{"compound": "amorphous InGaZnO4", "system": "Ag on In's site, mean over sites", "method": "hybrid DFT (HSE06)", "remark": "this method failed its lab check; a learned potential made the glass", "trap level E_t − E_v (1+/0) [eV]": 0.67, "trap depth E_c − E_t (1+/0) [eV]": 2.02, "trap level E_t − E_v (0/1−) [eV]": 1.53, "trap depth E_c − E_t (0/1−) [eV]": 1.16, "trap level E_t − E_v (1−/2−) [eV]": 2.03, "trap depth E_c − E_t (1−/2−) [eV]": 0.66}
{"compound": "monoclinic Cs2TiTe2S", "space_group": "C2/m", "method": "r²SCAN+rVV10", "volume per atom [Å³ per atom]": 42.3}
{"compound": "rhombohedral HfPt2In3", "space_group": "R3m", "method": "DFT (r2SCAN)", "volume per atom [Å³ per atom]": 21.8}
{"compound": "β-Ga2O3(100) with a VSn2 overlayer", "method": "r²SCAN with HSE06 band edges", "remark": "this method failed its lab check", "electron barrier height [eV]": 1.15, "hole barrier height [eV]": 3.04}
{"compound": "triclinic Ag2F5(10-2)", "space_group": "P-1", "system": "F-terminated, with F and F beneath", "method": "DFT (r2SCAN)", "outward relaxation of surface F atoms relative to the slab center [Å]": -0.02}
{"compound": "In3Al2P5", "space_group": "I-4m2", "method": "GFN1-xTB (tight binding)", "elastic stiffness c44 [GPa]": 35.92, "ν_H": 0.323, "estimated Vickers hardness (empirical correlation) [GPa]": 4.228, "longitudinal sound velocity v_l (polycrystalline) [km/s]": 5.334, "transverse sound velocity v_t of the polycrystalline aggregate [km/s]": 2.726, "Θ_D (elastic) [K]": 313.6}
{"compound": "Ag2In3Sn2", "space_group": "C2/m", "system": "(110) surface, 8.4 Å film", "method": "DFT (LDA)", "remark": "doubtful", "electronic density of states near the Fermi level (within about 0.2 eV) [states/eV per atom]": 0.384}
{"compound": "rhombohedral Sr6BiFe(BO3)6", "space_group": "R-3", "system": "at 300 K", "method": "r²SCAN+U", "intragrain lattice thermal conductivity along a for a grain size of 100 nm [W m-1 K-1]": 1.1, "κ_L along b in a single 100 nm grain [W m-1 K-1]": 1.1, "intragranular κ_lat along the c axis (grain size 100 nm) [W m-1 K-1]": 1.4}